Calculated properties

Formula & Space group & System & Theory & Result \\
\hline
intermetallic Pr$_{3}$Ir$_{7}$Ga$_{2}$ & R-3m & partner: Cu(111) & r²SCAN+rVV10 & work of adhesion to Cu(111) by r2SCAN+rVV10 1.95 J/m²; wetting ratio with Cu(111) by r2SCAN+rVV10 0.52; energy of the interface with Cu(111) by r2SCAN+rVV10 2.08 J/m² \\
intermetallic RhPtBe$_{4}$ & F222 & partner: Cu(111) & r²SCAN+rVV10 & work of adhesion to Cu(111) by r2SCAN+rVV10 3.91 J/m² \\